Electrons as charge carriers in MgCu₂SiS₄ in I4̄2m was studied in HSE06 + spin-orbit coupling, where its S at carrier concentration 1e+18 cm⁻³ and T = 600 K equals -434 μV/K, its S at carrier concentration 1e+19 cm⁻³ and T = 600 K equals -246 μV/K, its S at carrier concentration 1e+20 cm⁻³ and T = 600 K equals -129 μV/K and its S at carrier concentration 1e+21 cm⁻³ and T = 600 K equals -99 μV/K.
A native Si interstitial (Siᵢ) in beta-Si₃N₄ (at the allowed chemical potentials that minimize its formation energy) was studied in r2SCAN with HSE06 band edges (remark: further charges may be stable), where its formation energy in the -2 charge state with the Fermi level at the valence band maximum equals 15.63 eV, its formation energy in the -3 charge state with the Fermi level at the valence band maximum equals 20.98 eV and its formation energy in the -4 charge state with the Fermi level at the valence band maximum equals 26.53 eV.
Within DFT-r2SCAN, ZnAu₂La₆ in Immm is found to have an average La Bader charge of 0.83 e, an average Au Bader charge of -1.70 e and an average Zn Bader charge of -1.57 e.
Within DFT-r2SCAN, Rh₅VTi₂ in Pbam is found to have a plasma energy of 2.92 eV, a √⟨v_F²⟩ of 2.97 ×10⁵ m/s, a ρ0λ product of 18.5 ×10⁻¹⁶ Ω m², a minimum plasma frequency of 2.76 eV, a Drude plasma energy (maximum over directions) of 3.17 eV and a resistivity scaling figure of merit ρλ for the best axis of 16.2 ×10⁻¹⁶ Ω m².
Ga₂Zn₂Ni₃ in R3̄m was studied in DFT-r2SCAN, where its ε″ (interband, 3 eV) equals 9.0 and its ε″ (interband, 5 eV) equals 8.6.
Zn2SeTe in Pmmn was studied in vdW-DF3-opt1, where its density of electronic states g(E) within roughly 0.2 eV on either side of the Fermi level equals 0.343 states/eV per atom.
Within mBEEF, ZnP in P1̄ (remark: doubtful: so small a gap may close between the k-points) is found to have a calculated energy band gap of 0.0 eV.
Within r2SCAN with HSE06 band edges, a native O interstitial (Oᵢ) in triclinic Mo₂Ag₂O₇ is found to have a (2+/1+) charge transition level above the VBM of 0.54 eV, a (2+/1+) charge transition level below the CBM of 2.54 eV, a (1+/0) charge transition level above the VBM of 0.90 eV, a (1+/0) charge transition level below the CBM of 2.19 eV, a (0/2−) charge transition level above the VBM of 1.44 eV and a (0/2−) charge transition level below the CBM of 1.65 eV.
Au₃Na₂KSbAs in R3m was studied in r2SCANh, where its average volume per atom equals 25 Å3/atom.
Within r2SCAN with HSE06 band edges, a Si-on-Sc antisite defect (SiSc) in pyrochlore Sc₂Si₂O₇ in Fd3̄m (at the allowed chemical potentials that minimize its formation energy) is found to have a ΔHf (EF = E_VBM + Eg/2) of 1.32 eV.
Within DFT-r2SCAN, CdLiRbO₂ in P3m1 is found to have an average electron effective mass of 0.31 mₑ.
MgIn2SnO6 in R3 (-0.5% uniaxial strain along [1-100]) was studied in DFT-PBEsol (remark: without LO-TO splitting), where its top zone-centre optical mode equals 613 cm^-1.
Within OFR2, AuCd-type PtNb is found to have a density of electronic states g(E) within roughly 0.2 eV on either side of the Fermi level of 0.844 states/eV per atom and an average Fermi velocity of 4.224 10⁵ m/s.
Within DFT-HSE06, Au₂CsAs in Cmcm is found to have a calculated energy band gap of 1.5 eV.
NiLaB₃O₇ in Cmme was studied in DFT-r2SCAN, where its mass per unit volume equals 5.20 g/cc, its formation energy with respect to competing phases equals -26 meV per atom and its cohesive energy equals 6.63 eV per atom.
Within WC, L10 PtCr is found to have a density of electronic states g(E) within roughly 0.4 eV on either side of the Fermi level of 1.086 states/eV per atom and a maximum spin magnetic moment on a single atom of 2.217 μB. Experimentally, PtCr (CuAu (L1_0) type, P4/mmm) has an ordered moment of 2.24 μB (for Cr, 298 K, neutron diffraction).
InCuSTe in I2₁2₁2₁ was studied in PET-MAD-S 1.6 (machine-learned potential), where its Hill shear modulus equals 20.74 GPa, its Young's modulus (Voigt–Reuss–Hill average) equals 55.53 GPa, its isotropic Poisson ratio (VRH) equals 0.339, its longitudinal sound velocity vl (polycrystalline) equals 3.927 km s⁻¹, its polycrystalline shear wave velocity equals 1.939 km s⁻¹ and its ΘD (elastic) equals 220.3 K.
RhYTe in F4̄3m was studied in r2SCAN + spin-orbit coupling (remark: The undoped crystal's own electrons and holes change the coefficient by 10 μV/K or more up to 10¹⁹ per cm³ at 900 K, and the second set's often at heavier doping and lower temperature too. Those values hang on the gap, and on giving electrons and holes the same relaxation time. r2SCAN usually makes a gap too narrow. HSE06 gives these bands a gap of 0.79 eV), where its intrinsic thermopower at 300 K equals 73 μV/K, its intrinsic thermopower at 600 K equals 89 μV/K and its intrinsic thermopower at 900 K equals 52 μV/K.
Within DFT-r2SCAN, SrIrSn3 in I4mm is found to have an ε″ (interband, 0.5 eV) of 48, an ε″ (interband, 0.75 eV) of 30, an ε″ (interband, 1 eV) of 33, an ε″ (interband, 1.25 eV) of 53, an ε″ (interband, 1.5 eV) of 23 and an ε″ (interband, 2 eV) of 16.
AlCu₄La in Cmmm was studied in Meep, on r2SCAN, where its wire-grid extinction ratio (ER) at λ = 365 nm equals 21.0 dB and its wire-grid transmission for the passed polarisation at 365 nm equals 64 %.
Within r2SCAN+rVV10, the Mo(110)/single-layer BiOCl junction (remark: the sheet didn't stay whole) is found to have an unrelaxed work of separation W_sep of 1.93 J/m², a sheet-to-surface distance of 2.34 angstrom, a WF of the contact of 4.65 eV and an E_vac(with sheet) − E_vac(without sheet) of -0.186 eV.
Within r2SCAN+U, ZnFeAlO4 in Imma is found to have a hole eff. mass (a direction) of 0.79 mₑ and a hole effective mass along the c axis of 33 mₑ.
Interstitial S in Bi2O2Te in I4/mmm was studied in the study of a defect (r2SCAN, against HSE06's band edges), where its defect formation energy E_f (EF at midgap, most favorable chemical potentials) equals 2.02 eV and its interstitial formation energy at mid-gap (elemental reference) equals 1.21 eV.
Hf on the Ti site (HfTi) in Al₂NiRu₂Ti in P4mm (1/4 substitution) was studied in OFR2, where its density of electronic states g(E) within roughly 0.4 eV on either side of the Fermi level equals 0.411 states/eV per atom.
Within DFT-HSE06, holes in Ba2SmSbO6 in Fm-3m is found to have a peak relaxation-time-normalized power factor at 300 K of 34 ×10¹⁰ W/(m K² s), a peak relaxation-time-normalized power factor at 600 K of 60 ×10¹⁰ W/(m K² s) and a peak relaxation-time-normalized power factor at 900 K of 74 ×10¹⁰ W/(m K² s).
C₂H₂N₄O₁₂ in P2₁/c was studied in r2SCAN+rVV10, where its electron effective mass for density of states calculations equals 7.9 mₑ, its Nc at 300 K equals 5.6e+20 per cm³, its splitting between the lowest and second-lowest conduction bands equals 0.00 eV, its hole effective mass mp* equals 5.7 mₑ, its density-of-states mass md* for holes equals 4.6 mₑ and its Nv at 300 K equals 2.5e+20 per cm³.
Within DFT-HSE06, OsCrAcO₆ in P312 is found to have a calculated Eg (direct) of 1.33 eV.
Within DFT-r2SCAN, LaRb₂CsF₆ in C2/m is found to have an electric field gradient Vzz at Cs of -6.32 ×10²¹ V/m², an electric field gradient asymmetry η at the cesium nucleus of 0.21, a magnitude of e²qQ/h at the Cs site of 0.524 MHz, a highest zero-field quadrupole resonance frequency of the Cs nuclei of 0.112 MHz, an electric field gradient Vzz at Rb of -3.86 ×10²¹ V/m² and an electric field gradient asymmetry η at the rubidium nucleus of 0.96.
Within PBEsol+U, PtFe₂Ba₃O₉ in P6₃mc is found to have a frequency of the strongest IR mode of 510 cm^-1, a highest infrared intensity among the vibrational modes of 3054 km/mol, a total IR intensity of 15245 km/mol and a largest ωLO among the polar modes of 693 cm^-1.
Within LDA+SOC, HfTiS₂Se₂ in P3̄m1 (P = 6 GPa) is found to have a density of electronic states g(E) within roughly 0.2 eV on either side of the Fermi level of 0.224 states/eV per atom.
Within DFT-r2SCAN, PdNi₂La₂ in P4/mbm is found to have a hyperbolic bandwidth of 0.00 eV and an average interband dielectric loss factor ε″ over the 800–2500 nm band of 39.
double perovskite Ca2FeOsO6 in P21/c (at 600 K) was studied in r2SCAN+U, where its 50% thermal conductivity accumulation frequency equals 76 cm^-1 and its 90% thermal conductivity accumulation frequency equals 203 cm^-1.